DFT results

Compound; Space group; System; Theory; Remark; Result
Co₂VO₃(PO₄); Cm; -; r2SCAN+U; -; "energy above hull (E_hull) 9 meV atom⁻¹; density ρ 4.14 g/cc"
RhSnIrO₆; P4₂nm; -; DFT-r2SCAN; -; "principal component of the electric field gradient at the tin site 9.02 ×10²¹ V/m²; ηQ(Sn) 0.39"
FeWP2; P63/mmc; -; LAK; doubtful: the average over energy may be far from the value at the Fermi level itself, and can even change the other way; density of electronic states g(E) within roughly 0.4 eV on either side of the Fermi level 0.656 states/eV per atom
ZrTaNb₄; C2/m; -; DFT-r2SCAN; -; resistivity × MFP, worst axis 8.35 ×10⁻¹⁶ Ω m²
YNiGa₂; Cmcm; -; DFT-r2SCAN; -; "electron-phonon coupling strength 0.29; proportion of the total e-ph coupling strength λ carried by the three lowest-lying branches 28 %; superconducting critical temperature Tc 0.00 K; anisotropic superconducting transition temperature 0.00 K; phonon-enhanced Sommerfeld coefficient 4.1 mJ/(K² mol of formula units); N(EF) for both spins 0.34 per eV per atom"
B₃N₂P(100) slab; I4̄m2; 8.3 Å film; PBEsol+D3(BJ); -; surface electron affinity χ 4.59 eV
BaPd₂Sn; Pnma; -; DFT-r2SCAN; -; net magnetization 0.00 Bohr magnetons per atom
Pd₇CuAu₄; P1̄; -; DFT-r2SCAN; -; "Pd 4d partial density of states at the Fermi level per eV per Pd atom 1.14; Cu 3d partial density of states at the Fermi level per eV per Cu atom 0.27; Au 5d partial density of states at the Fermi level per eV per Au atom 0.25"
InB₄O₇; Pmn2₁; -; r2SCAN and HSE06; -; "longitudinal e_max 1.92 C/m²; longitudinal piezoelectric d constant maximised over direction 9.0 pC/N; largest piezoelectric shear constant d 19.7 pC/N; absolute value of the hydrostatic piezoelectric charge coefficient 6.0 pC/N; largest longitudinal piezoelectric voltage constant 50.2 mV m/N; largest squared electromechanical coupling coefficient for thickness vibration 7.9 %"
CuAu(101) on top of Re-terminated ReB₂(0001); -; -; r2SCAN+rVV10; -; "work of separation 3.68 J/m^2; work of adhesion (limited to the metal's work of cohesion) 2.81 J/m^2; equilibrium wetting angle θeq 0 deg; equilibrium interface separation deq 2.22 angstrom"
CeAu₂Al₂; P4/nmm; -; DFT-r2SCAN; -; density of states at the Fermi level 0.55 per eV per atom
C₄H₁₀N₈O₆; P1̄; -; r2SCAN+rVV10 shifted to the HSE06 gap; -; "optical absorption edge at 1 μm⁻¹ (direct transitions only) 2.91 eV; theoretical optical absorption onset relative to Eg 0.00 eV; optical absorption edge at 10 μm⁻¹ (direct transitions only) 3.02 eV; direct absorption coefficient at 589 nm 0.00 per μm; ideal PCE at 0.5 μm absorber thickness (direct transitions only) 4.7 %"
Sr₂MnZrS₅; Cmc2₁; -; DFT-r2SCAN; -; "vibrational Helmholtz free energy at 50 K 34 meV atom⁻¹; vibrational Helmholtz free energy at 100 K 30 meV atom⁻¹; vibrational Helmholtz free energy at 200 K 12 meV atom⁻¹; vibrational Helmholtz free energy at 298 K -17 meV atom⁻¹; vibrational Helmholtz free energy at 600 K -147 meV atom⁻¹; vibrational Helmholtz free energy at 1000 K -379 meV atom⁻¹"
NbFeB4; P6/mmm; -; DFT-r2SCAN; -; "plasma frequency 3.09 eV; rms band velocity at the Fermi level 3.26 ×10⁵ m/s; resistivity–mean free path product (ρλ) 17.8 ×10⁻¹⁶ Ω m²; ωp,min 3.02 eV; highest plasma frequency ωp in any direction 3.21 eV; ρλ product along the best axis 16.1 ×10⁻¹⁶ Ω m²"
SrTe(100)/BaHfN₂(001); -; -; r2SCAN+rVV10; -; "work of separation 0.355 J/m^2; shortest nearest-neighbour distance across the interface 3.57 angstrom; interface dipole barrier 0.456 eV"
Ag₂CuInS₄; Aem2; -; DFT-r2SCAN; -; "density ρ 4.940 g/cc; mean distance to the closest neighbouring atom 2.366 angstrom; unit-cell edge length a 7.997 angstrom; b 7.887 angstrom; c lattice constant 11.13 angstrom"
C10H10O4; P21/c; -; r2SCAN+rVV10; -; "n-type DOS effective mass 3.3 m_0; NC (300 K) 1.5e+20 per cm³; gap to the next-higher conduction band 0.06 eV; hole effective mass 5.9 m_0; DOS effective mass m*_DOS (holes) 6.3 m_0; 300 K effective density of valence-band states NV 4e+20 per cm³"
Nb₃PoI₇; P3m1; -; r2SCAN+rVV10; -; theoretical band gap Eg 0.56 eV
V₄WPt₅; P4/mmm; -; DFT-r2SCAN; -; "distance between nearest platinum atoms 2.71 angstrom; shortest V–Pt distance 2.71 angstrom; distance between nearest vanadium atoms 2.71 angstrom; distance between nearest tungsten atoms 2.71 angstrom"
Ca₂Pd₃O₈; R3̄m; -; DFT-r2SCAN; -; "Ca-projected ⟨ωph⟩ 238 cm-1; Pd-projected ⟨ωph⟩ 265 cm-1; O-projected ⟨ωph⟩ 465 cm-1"
CsBaMn₂I₈; P3̄; -; r2SCAN+U+rVV10; -; "saturation magnetization 0.19 T; spin polarisation at the Fermi level 100 %"
HfPd14In; P4/mmm; -; DFT-r2SCAN; -; resistivity × MFP, worst axis 13.5 ×10⁻¹⁶ Ω m²
Zr₂InC MAX phase(0001) slab; -; terminated by In over Zr; DFT-r2SCAN; -; work function Φ 4.25 eV
Cd2Ag3; Immm; -4.5% uniaxial strain along [001]; DFT-r2SCAN; without LO-TO splitting; maximum zone-center phonon frequency (no LO-TO splitting) 148 cm-1